Calculated properties

Crystal & Space group & Functional & Result \\
\hline
tetragonal BaBiO$_2$I & I4mm, #107 & DFT (PBEsol) & static dielectric constant 23.8 \\
NaBC4O8 & Cmcm & r2SCAN meta-GGA & rms displacement at 298 K (C, a) 0.139 Å; rms displacement at 298 K (C, b) 0.098 Å; rms displacement at 298 K (C, c) 0.123 Å; rms displacement at 298 K (O, a) 0.160 Å; rms displacement at 298 K (O, b) 0.106 Å; rms displacement at 298 K (O, c) 0.146 Å \\